Q: What does PET-OMat-S (machine-learned potential) give for La2ScAlO6 in R-3?
A: The unit cell volume (hexagonal axes) is 369.4 Å³ and the number of atoms in the cell is 30.

Q: What does DFT-r2SCAN give for BaLa3As3S in P63/mmc?
A: The volume of the conventional unit cell (16 atoms) is 483.5 Å³.

Task: estimate the DFT-PBEsol result for TaNbC2 in R-3m.
Answer: unit cell volume (hexagonal axes) 131.8 Å³ and number of formula units Z 3

Task: estimate the DFT-r2SCAN result for the magnesium silicide MgSi in No. 62.
Answer: cell volume (Z = 4) 150.3 Å³

Task: estimate the DFT-PBEsol result for intermetallic TaCrAl₆ in No. 123.
Answer: unit cell volume (Z = 1) 118.8 Å³ and volume per atom 14.85 Å³

Task: estimate the DFT-r2SCAN result for the vanadium germanide VGe in No. 198.
Answer: conventional cell volume (8 atoms) 113.5 Å³

Q: What does revPBE give for GeSnO₄ in No. 65?
A: The volume of the conventional unit cell is 135.4 Å³, the number of formula units Z is 2 and the volume per atom is 11.28 Å³.

Q: What does r2SCAN+U give for the calcium iron oxide CaFeO₂ in No. 141?
A: The unit-cell volume is 191.7 Å³ and the number of formula units Z is 4.

Q: What does DFT-PBEsol give for the lead mercury magnesium telluride PbHg₂MgTe₄ in No. 82?
A: The unit-cell volume is 592.4 Å³ and the number of atoms in the cell is 16.

Q: What does DFT-PBE give for intermetallic Ni₅Al in No. 10?
A: The cell volume (Z = 2) is 135.2 Å³.

Q: What does SOGGA give for BaSr5SSe3Te2 in Cm?
A: The unit cell volume (Z = 2) is 766.0 Å³.

Task: estimate the DFT-PBE result for the lanthanum yttrium oxide LaYO₃ in No. 156.
Answer: unit cell volume (Z = 1) 76.33 Å³

Task: estimate the DFT-PBEsol result for rutile TiO₂ in No. 136.
Answer: unit cell volume 61.95 Å³ and number of atoms in the cell 6

Q: What does OFR2 give for intermetallic MgHfPd₂ in No. 123?
A: The unit cell volume is 68.01 Å³ and the number of atoms in the cell is 4.

Task: estimate the DFT-PBEsol result for the scandium hafnium arsenide Sc₂HfAs₃ in No. 139.
Answer: unit-cell volume 234.6 Å³ and number of atoms in the cell 12

Q: What does DFT-r2SCAN give for W6OsGa in Pm-3?
A: The volume of the unit cell (8 atoms) is 124.1 Å³.

Q: What does DFT-r2SCAN give for the rubidium copper oxide RbCuO in No. 139?
A: The unit-cell volume is 523.0 Å³, the number of atoms in the cell is 24 and the volume per atom is 21.79 Å³.

Task: estimate the Stillinger-Weber (force field) result for the cadmium mercury zinc selenide CdHgZnSe₃ in No. 156.
Answer: unit cell volume 156.2 Å³, number of atoms in the cell 6 and volume per atom 26.03 Å³

Q: What does r2SCAN+rVV10 give for K₃TcNCl₄ in No. 123?
A: The unit cell volume (9 atoms) is 193.9 Å³.

Task: estimate the PET-MAD-S 1.6 (machine-learned potential) result for the osmium boride OsB in No. 71.
Answer: unit cell volume (8 atoms) 83.91 Å³

Task: estimate the DFT-PBEsol result for B₂GaAl₂N₅ in No. 119.
Answer: cell volume V (Z = 2) 172.9 Å³

Task: estimate the revPBE result for the indium antimonide InSb.
Answer: cell volume (8 atoms) 296.3 Å³ and volume per atom 37.03 Å³

Q: What does r2SCANh give for Ba8Pt7ZrTe8O48 in P312?
A: The unit cell volume (Z = 1) is 1111 Å³.

Task: estimate the SevenNet-0 (machine-learned potential) result for the titanium tungsten silicide Ti₂WSi₂ in No. 127.
Answer: unit-cell volume 150.1 Å³ and number of formula units Z 2

Task: estimate the PET-OMAD-S (machine-learned potential) result for the yttrium scandium nitride YSc₂N₃ in No. 10.
Answer: volume of the unit cell 146.8 Å³ and number of atoms in the cell 12

Q: What does rev-vdW-DF2 give for YCd3 in Fm-3m?
A: The unit-cell volume is 366.0 Å³ and the number of atoms in the cell is 16.

Task: estimate the DFT-PBEsol result for intermetallic InGaAl₆ in No. 71.
Answer: unit-cell volume (16 atoms) 280.7 Å³

Q: What does r2SCAN+rVV10 give for the niobium rhodium sulfide Nb₂RhS₆ in No. 12?
A: The volume of the unit cell (18 atoms) is 345.4 Å³.

Task: estimate the DFT-PBE result for Be₄BO₄N in No. 160.
Answer: cell volume (hexagonal axes) 405.6 Å³ and number of formula units Z 6

Q: What does DFT-HSE06 give for intermetallic Ta₂Nb₂Au in No. 12?
A: The unit-cell volume is 178.5 Å³, the number of atoms in the cell is 10 and the volume per atom is 17.85 Å³.

Q: What does DFT-r2SCAN give for the manganese telluride Mn₃Te₄ in No. 12?
A: The volume of the conventional unit cell (14 atoms) is 368.1 Å³.

Q: What does Stillinger-Weber (force field) give for CdHg₄Se₄Te in No. 8?
A: The volume of the conventional unit cell is 581.8 Å³ and the number of atoms in the cell is 20.